Computed values

revTPSS predicts that La$_{3}$GeN$_{2}$ (No. 139) has an electronic DOS in a window of about ±0.2 eV centered on the Fermi energy of 0.656 states/eV per atom. r2SCAN meta-GGA predicts that Mn$_{5}$FeIr$_{2}$ (No. 123) has an average volume per atom of 13.6 A^3/atom. r2SCAN meta-GGA predicts that LiAg$_{2}$PuO$_{4}$ (No. 10) has an average volume per atom of 14.4 A^3/atom. r2SCAN+rVV10 with HSE06 band edges gives a H vacancy (V$_\text{H}$) in C$_{14}$H$_{14}$N$_{12}$O$_{6}$Zn (No. 2) (Wyckoff position 2i (0.1, 0.56, 0.29), chemical potentials set by the decomposition products) a defect formation energy with E$_{F}$ halfway between the VBM and CBM of 1.30 eV. r2SCAN meta-GGA gives Cu$_{3}$MnSe$_{4}$ (No. 121) (T = 300 K) (remark: metallic, and in good metals electrons carry most of the heat; the lattice part leaves out scattering by electrons, so may be too high) a lattice thermal conductivity along the a axis of 3.9 W m-1 K-1, a b-direction phonon thermal conductivity k$_{ph}$ of 3.9 W m-1 K-1 and a lattice part of the thermal conductivity along c of 4.0 W m-1 K-1. DD-RSH-CAM predicts that antisite S on the Ga sublattice (S$_\text{Ga}$) in Ga$_{5}$As$_{3}$S$_{3}$ (No. 25) (2h site at (0.5, 0.17, 0.5)) (remark: further charges may be stable) has a (0/+) CTL above the VBM of 0.74 eV, a (0/+) CTL below the CBM of 1.24 eV, a (-/0) CTL above the VBM of 0.82 eV, a (-/0) CTL below the CBM of 1.16 eV, a (3-/-) CTL above the VBM of 1.85 eV and a (3-/-) CTL below the CBM of 0.13 eV. HSE06+SOC predicts that the Ge/MgSe$_{0.5}$S$_{0.5}$ heterojunction grown on GaAs(110) (remark: this method failed a lab check: barrier for electrons) has a barrier height for electrons going from Ge to MgSe0.5S0.5 of 0.450 eV. HSE06+SOC gives valence-band holes in Bi$_{3}$ScO$_{6}$ (No. 14) a thermopower at 600 K for a doping level of 1e+18 cm⁻³ of 734 μV K⁻¹, a thermopower at 600 K for a doping level of 1e+19 cm⁻³ of 536 μV K⁻¹, a thermopower at 600 K for a doping level of 1e+20 cm⁻³ of 340 μV K⁻¹ and a thermopower at 600 K for a doping level of 1e+21 cm⁻³ of 156 μV K⁻¹.